{"compound": "orthorhombic C₆H₄Cl₂N₂Ni", "space_group": "Pnma, orthorhombic", "method": "r2SCAN+rVV10", "E_hull [meV/atom]": 256, "E_coh [eV per atom]": 5.00, "ρ_calc [g/cc]": 2.03}